| compound | symmetry | theory | remark | undoped a-axis Seebeck coefficient at room temperature [uV/K] | undoped a-axis Seebeck coefficient at 600 K [uV/K] | undoped a-axis Seebeck coefficient at 900 K [uV/K] | undoped thermopower at room temperature with ∇T along c [uV/K] | undoped thermopower at 600 K with ∇T along c [uV/K] | undoped thermopower at 900 K with ∇T along c [uV/K] |
|---|---|---|---|---|---|---|---|---|---|
| AgYSi | P-62m | r2SCAN + spin-orbit coupling | The undoped crystal's own electrons and holes change the coefficient by 10 μV/K or more up to 10²⁰ per cm³ at 300 K, up to 10²¹ at 600 K and up to 10²¹ at 900 K, and the second set's often at heavier doping and lower temperature too. Those values, of which some even have their sign reversed, hang on the overlap, and on giving electrons and holes the same relaxation time. r2SCAN can close a real gap. HSE06 gives these bands no gap | -6 | 5 | 19 | -26 | -27 | -21 |